Within HSE06 + SOC, n-type conduction in ordered Sr0.5Ca0.5SnTe2 in No. 10 is found to have a S at carrier concentration 1e+18 cm⁻³ and T = 900 K of -578 μV K⁻¹, a S at carrier concentration 1e+19 cm⁻³ and T = 900 K of -385 μV K⁻¹, a S at carrier concentration 1e+20 cm⁻³ and T = 900 K of -221 μV K⁻¹ and a S at carrier concentration 1e+21 cm⁻³ and T = 900 K of -109 μV K⁻¹.
Within HSE06 + SOC, holes in Nb2Se9 in No. 2 is found to have a S at carrier concentration 1e+18 cm⁻³ and T = 900 K of 729 μV K⁻¹, a S at carrier concentration 1e+19 cm⁻³ and T = 900 K of 559 μV K⁻¹, a S at carrier concentration 1e+20 cm⁻³ and T = 900 K of 361 μV K⁻¹ and a S at carrier concentration 1e+21 cm⁻³ and T = 900 K of 163 μV K⁻¹.
Within HSE06 + SOC, holes in cubic antiperovskite Sr3SbN is found to have a S at carrier concentration 1e+18 cm⁻³ and T = 900 K of 494 μV K⁻¹, a S at carrier concentration 1e+19 cm⁻³ and T = 900 K of 372 μV K⁻¹, a S at carrier concentration 1e+20 cm⁻³ and T = 900 K of 198 μV K⁻¹ and a S at carrier concentration 1e+21 cm⁻³ and T = 900 K of 91 μV K⁻¹.
Within r²SCAN + SOC, electrons in Cu3PSe4 in Pmn21 (remark: The undoped crystal's own electrons and holes change the coefficient by 10 μV/K or more up to 10¹⁸ per cm³ at 600 K and up to 10¹⁹ at 900 K, and the second set's often at heavier doping and lower temperature too. Those values hang on the gap, and on giving electrons and holes the same relaxation time. r2SCAN usually makes a gap too narrow. HSE06 gives these bands a gap of 1.02 eV) is found to have a S at carrier concentration 1e+18 cm⁻³ and T = 900 K of -121 μV K⁻¹, a S at carrier concentration 1e+19 cm⁻³ and T = 900 K of -218 μV K⁻¹, a S at carrier concentration 1e+20 cm⁻³ and T = 900 K of -249 μV K⁻¹ and a S at carrier concentration 1e+21 cm⁻³ and T = 900 K of -117 μV K⁻¹.
Holes in TiSb2 in No. 140 was studied in HSE06 + SOC, where its S at carrier concentration 1e+18 cm⁻³ and T = 900 K equals -29 μV K⁻¹, its S at carrier concentration 1e+19 cm⁻³ and T = 900 K equals -29 μV K⁻¹, its S at carrier concentration 1e+20 cm⁻³ and T = 900 K equals -24 μV K⁻¹ and its S at carrier concentration 1e+21 cm⁻³ and T = 900 K equals 36 μV K⁻¹.
Holes in CaGeF6 in No. 148 was studied in HSE06 + SOC (remark: The holes are so heavy that they may hop rather than move in bands, which the calculation assumes), where its S at carrier concentration 1e+18 cm⁻³ and T = 900 K equals 977 μV K⁻¹, its S at carrier concentration 1e+19 cm⁻³ and T = 900 K equals 779 μV K⁻¹, its S at carrier concentration 1e+20 cm⁻³ and T = 900 K equals 581 μV K⁻¹ and its S at carrier concentration 1e+21 cm⁻³ and T = 900 K equals 382 μV K⁻¹.
Electrons in SrYSi4N7 in P63mc was studied in HSE06 + SOC, where its S at carrier concentration 1e+18 cm⁻³ and T = 900 K equals -603 μV K⁻¹, its S at carrier concentration 1e+19 cm⁻³ and T = 900 K equals -407 μV K⁻¹, its S at carrier concentration 1e+20 cm⁻³ and T = 900 K equals -229 μV K⁻¹ and its S at carrier concentration 1e+21 cm⁻³ and T = 900 K equals -97 μV K⁻¹.
Within HSE06 + SOC, n-type conduction in ordered SrSe0.5S0.5 in No. 123 is found to have a S at carrier concentration 1e+18 cm⁻³ and T = 900 K of -633 μV K⁻¹, a S at carrier concentration 1e+19 cm⁻³ and T = 900 K of -435 μV K⁻¹, a S at carrier concentration 1e+20 cm⁻³ and T = 900 K of -242 μV K⁻¹ and a S at carrier concentration 1e+21 cm⁻³ and T = 900 K of -86 μV K⁻¹.
Within r²SCAN + SOC, n-type conduction in tetragonal NaBH4 in No. 137 is found to have a S at carrier concentration 1e+18 cm⁻³ and T = 900 K of -699 μV K⁻¹, a S at carrier concentration 1e+19 cm⁻³ and T = 900 K of -502 μV K⁻¹, a S at carrier concentration 1e+20 cm⁻³ and T = 900 K of -311 μV K⁻¹ and a S at carrier concentration 1e+21 cm⁻³ and T = 900 K of -151 μV K⁻¹.
N-type conduction in ordered Ba0.5Ca0.5ZrO3 in No. 44 was studied in HSE06 + SOC, where its S at carrier concentration 1e+18 cm⁻³ and T = 900 K equals -732 μV K⁻¹, its S at carrier concentration 1e+19 cm⁻³ and T = 900 K equals -534 μV K⁻¹, its S at carrier concentration 1e+20 cm⁻³ and T = 900 K equals -341 μV K⁻¹ and its S at carrier concentration 1e+21 cm⁻³ and T = 900 K equals -172 μV K⁻¹.
Within HSE06 + SOC, n-type conduction in Ca2MgBi2 in No. 36 is found to have a S at carrier concentration 1e+18 cm⁻³ and T = 900 K of -41 μV K⁻¹, a S at carrier concentration 1e+19 cm⁻³ and T = 900 K of -174 μV K⁻¹ and a S at carrier concentration 1e+20 cm⁻³ and T = 900 K of -147 μV K⁻¹.
Within HSE06 + SOC, n-type conduction in LiCaN in No. 62 is found to have a S at carrier concentration 1e+18 cm⁻³ and T = 900 K of -488 μV K⁻¹, a S at carrier concentration 1e+19 cm⁻³ and T = 900 K of -293 μV K⁻¹ and a S at carrier concentration 1e+20 cm⁻³ and T = 900 K of -123 μV K⁻¹.
Within HSE06 + SOC, electrons in MoNiP2 in P63/mmc is found to have a S at carrier concentration 1e+20 cm⁻³ and T = 900 K of -3 μV K⁻¹ and a S at carrier concentration 1e+21 cm⁻³ and T = 900 K of -9 μV K⁻¹.
N-type conduction in MgCd2O3 in No. 36 was studied in HSE06 + SOC, where its S at carrier concentration 1e+18 cm⁻³ and T = 900 K equals -473 μV K⁻¹, its S at carrier concentration 1e+19 cm⁻³ and T = 900 K equals -279 μV K⁻¹ and its S at carrier concentration 1e+20 cm⁻³ and T = 900 K equals -112 μV K⁻¹.
Holes in Sn2SiS4 in No. 14 was studied in r²SCAN + SOC, where its S at carrier concentration 1e+18 cm⁻³ and T = 900 K equals 742 μV K⁻¹, its S at carrier concentration 1e+19 cm⁻³ and T = 900 K equals 544 μV K⁻¹, its S at carrier concentration 1e+20 cm⁻³ and T = 900 K equals 346 μV K⁻¹ and its S at carrier concentration 1e+21 cm⁻³ and T = 900 K equals 151 μV K⁻¹.
Holes in Sn3GeO5 in No. 4 was studied in HSE06 + SOC, where its S at carrier concentration 1e+18 cm⁻³ and T = 900 K equals 635 μV K⁻¹, its S at carrier concentration 1e+19 cm⁻³ and T = 900 K equals 437 μV K⁻¹, its S at carrier concentration 1e+20 cm⁻³ and T = 900 K equals 247 μV K⁻¹ and its S at carrier concentration 1e+21 cm⁻³ and T = 900 K equals 95 μV K⁻¹.
Within r²SCAN + SOC, holes in BaTiV2O8 in No. 164 is found to have a S at carrier concentration 1e+18 cm⁻³ and T = 900 K of 768 μV K⁻¹, a S at carrier concentration 1e+19 cm⁻³ and T = 900 K of 570 μV K⁻¹, a S at carrier concentration 1e+20 cm⁻³ and T = 900 K of 372 μV K⁻¹ and a S at carrier concentration 1e+21 cm⁻³ and T = 900 K of 190 μV K⁻¹.
Within r²SCAN + SOC, n-type conduction in BiTeS in No. 12 (remark: The undoped crystal's own electrons and holes change the coefficient by 10 μV/K or more up to 10²⁰ per cm³ at 300 K, up to 10²⁰ at 600 K and up to 10²⁰ at 900 K, and the second set's often at heavier doping and lower temperature too. Those values hang on the overlap, and on giving electrons and holes the same relaxation time. r2SCAN can close a real gap. HSE06 gives these bands no gap) is found to have a S at carrier concentration 1e+18 cm⁻³ and T = 900 K of -116 μV K⁻¹, a S at carrier concentration 1e+19 cm⁻³ and T = 900 K of -117 μV K⁻¹, a S at carrier concentration 1e+20 cm⁻³ and T = 900 K of -118 μV K⁻¹ and a S at carrier concentration 1e+21 cm⁻³ and T = 900 K of -39 μV K⁻¹.
Within HSE06 + SOC, holes in InVO4-III is found to have a S at carrier concentration 1e+18 cm⁻³ and T = 900 K of 829 μV K⁻¹, a S at carrier concentration 1e+19 cm⁻³ and T = 900 K of 631 μV K⁻¹, a S at carrier concentration 1e+20 cm⁻³ and T = 900 K of 434 μV K⁻¹ and a S at carrier concentration 1e+21 cm⁻³ and T = 900 K of 248 μV K⁻¹.
Holes in ZnIn2Se2S2 in No. 1 was studied in HSE06 + SOC, where its S at carrier concentration 1e+18 cm⁻³ and T = 900 K equals 682 μV K⁻¹, its S at carrier concentration 1e+19 cm⁻³ and T = 900 K equals 484 μV K⁻¹, its S at carrier concentration 1e+20 cm⁻³ and T = 900 K equals 295 μV K⁻¹ and its S at carrier concentration 1e+21 cm⁻³ and T = 900 K equals 142 μV K⁻¹.
Within HSE06 + SOC, holes in ScSe2 in C2/m is found to have a S at carrier concentration 1e+18 cm⁻³ and T = 900 K of 750 μV K⁻¹, a S at carrier concentration 1e+19 cm⁻³ and T = 900 K of 552 μV K⁻¹, a S at carrier concentration 1e+20 cm⁻³ and T = 900 K of 356 μV K⁻¹ and a S at carrier concentration 1e+21 cm⁻³ and T = 900 K of 171 μV K⁻¹.
Within r²SCAN + SOC, holes in half-Heusler NbRuSb (remark: The undoped crystal's own electrons and holes change the coefficient by 10 μV/K or more up to 10¹⁸ per cm³ at 600 K and up to 10¹⁹ at 900 K, and the second set's often at heavier doping and lower temperature too. Those values, of which some even have their sign reversed, hang on the gap, and on giving electrons and holes the same relaxation time. HSE06 gives these bands a gap of 1.00 eV) is found to have a S at carrier concentration 1e+18 cm⁻³ and T = 900 K of -64 μV K⁻¹, a S at carrier concentration 1e+19 cm⁻³ and T = 900 K of 222 μV K⁻¹, a S at carrier concentration 1e+20 cm⁻³ and T = 900 K of 370 μV K⁻¹ and a S at carrier concentration 1e+21 cm⁻³ and T = 900 K of 192 μV K⁻¹.
Holes in Hg2P3Cl in No. 15 was studied in HSE06 + SOC, where its S at carrier concentration 1e+18 cm⁻³ and T = 900 K equals 655 μV K⁻¹, its S at carrier concentration 1e+19 cm⁻³ and T = 900 K equals 457 μV K⁻¹, its S at carrier concentration 1e+20 cm⁻³ and T = 900 K equals 266 μV K⁻¹ and its S at carrier concentration 1e+21 cm⁻³ and T = 900 K equals 112 μV K⁻¹.
Holes in Ba3(BO3)(PO4) in No. 186 was studied in HSE06 + SOC, where its S at carrier concentration 1e+18 cm⁻³ and T = 900 K equals 722 μV K⁻¹, its S at carrier concentration 1e+19 cm⁻³ and T = 900 K equals 524 μV K⁻¹, its S at carrier concentration 1e+20 cm⁻³ and T = 900 K equals 325 μV K⁻¹ and its S at carrier concentration 1e+21 cm⁻³ and T = 900 K equals 130 μV K⁻¹.